Calculated properties

When a vanadium monovacancy in orthorhombic Ca2VO4Cl (Pbcm) is calculated with DD-RSH-CAM (remark: further charges may be stable), the trap level Et − Ev (4-/5-) is 6.01 eV and the trap depth Ec − Et (4-/5-) is 0.79 eV. When a tin monovacancy in Ruddlesden–Popper Ba3Sn2O7 is calculated with r2SCAN with HSE06 band edges, the trap level Et − Ev (3-/4-) is 2.23 eV and the trap depth Ec − Et (3-/4-) is 1.31 eV. When an oxygen–hafnium divacancy in HfZrO4 (Pc) (ordered alloy) is calculated with PBE0, the trap level Et − Ev (2-/3-) is 5.39 eV. When a fluorine monovacancy in monoclinic SrSc2F8 (C2/m) (on the 4i (0.39, 0, 0.22) site) is calculated with DD-RSH-CAM, the trap level Et − Ev (+/0) is 9.94 eV, the trap depth Ec − Et (+/0) is 2.00 eV, the trap level Et − Ev (0/-) is 10.66 eV and the trap depth Ec − Et (0/-) is 1.29 eV. When a sulfur atom occupying an oxygen lattice site in B-Ta2O5 (C2/c) (crystallographic site 8f, atomic coordinates (0.11, 0.45, 0.97)) is calculated with DD-RSH-CAM (remark: further charges may be stable), the trap level Et − Ev (4+/0) is 3.37 eV, the trap depth Ec − Et (4+/0) is 2.33 eV, the trap level Et − Ev (0/-) is 5.03 eV and the trap depth Ec − Et (0/-) is 0.68 eV. We ran HSE06 on a silicon atom occupying a phosphorus lattice site in orthorhombic BaP10 (Cmc21) (on the 4a site, fractional coordinates 0, 0.41, 0.22) and found that its trap level Et − Ev (+/0) is 0.75 eV, its trap depth Ec − Et (+/0) is 1.20 eV, its trap level Et − Ev (0/-) is 0.90 eV and its trap depth Ec − Et (0/-) is 1.05 eV. When a holmium atom occupying a cadmium lattice site in stannite Cu2CdSnTe4 is calculated with HSE06 (remark: 4f levels left out), the trap level Et − Ev (+/0) is 0.69 eV and the trap depth Ec − Et (+/0) is 0.02 eV. When a fluorine atom occupying a sulfur lattice site in tetragonal AlPS4 (P-42c) is calculated with r2SCAN+rVV10 with HSE06 band edges, the trap level Et − Ev (+/0) is 0.77 eV, the trap depth Ec − Et (+/0) is 2.96 eV, the trap level Et − Ev (0/-) is 1.95 eV and the trap depth Ec − Et (0/-) is 1.78 eV. We ran r2SCAN+rVV10 with HSE06 band edges on a gadolinium atom occupying a nickel lattice site in O1-NiO2 (remark: 4f levels left out) and found that its trap level Et − Ev (2+/+) is 1.15 eV, its trap depth Ec − Et (2+/+) is 1.33 eV, its trap level Et − Ev (+/0) is 1.65 eV, its trap depth Ec − Et (+/0) is 0.83 eV, its trap level Et − Ev (0/-) is 1.66 eV and its trap depth Ec − Et (0/-) is 0.82 eV. We ran r2SCAN with HSE06 band edges on antisite titanium on the strontium sublattice in Ruddlesden–Popper Sr3Ti2O7 (atomic position 4e: 0, 0, 0.18) (remark: further charges may be stable) and found that its trap level Et − Ev (2+/+) is 3.13 eV. When F on O's site next to N on O's site in MgO (Fm-3m) is calculated with r2SCAN, the trap level Et − Ev (2+/+) is -0.03 eV and the trap level Et − Ev (+/0) is 1.31 eV. We ran HSE06 on a gallium atom occupying a titanium lattice site in triclinic Ti2O(PO4)2 (P-1) (on the 2i (0.14, 0.38, 0.31) site) (remark: further charges may be stable) and found that its trap level Et − Ev (0/-) is 1.29 eV and its trap depth Ec − Et (0/-) is 3.51 eV. When Si on Ga's site next to interstitial O in β-Ga2O3 (C2/m) is calculated with HSE06, the trap level Et − Ev (+/-) is 2.84 eV and the trap depth Ec − Et (+/-) is 1.34 eV. When a phosphorus monovacancy in trigonal BaMg2P2 (P-3m1) is calculated with r2SCAN+rVV10 with HSE06 band edges (remark: further charges may be stable), the trap level Et − Ev (3+/2+) is 0.03 eV, the trap depth Ec − Et (3+/2+) is 1.76 eV, the trap level Et − Ev (2+/+) is 0.62 eV, the trap depth Ec − Et (2+/+) is 1.17 eV, the trap level Et − Ev (+/0) is 1.76 eV and the trap depth Ec − Et (+/0) is 0.03 eV. When a beryllium atom occupying an aluminum lattice site in 4H-AlN (P63mc) (Wyckoff position 2b at (1/3, 2/3, 0.25)) is calculated with HSE06 (remark: further charges may be stable), the trap level Et − Ev (0/-) is 1.10 eV and the trap depth Ec − Et (0/-) is 4.21 eV. When Zr on La's site in La3Mo4O16F (P-1) (site 2i at 0.22 0.72 0.38) is calculated with HSE06 (remark: further charges may be stable), the trap level Et − Ev (+/0) is 4.32 eV and the trap depth Ec − Et (+/0) is 0.77 eV.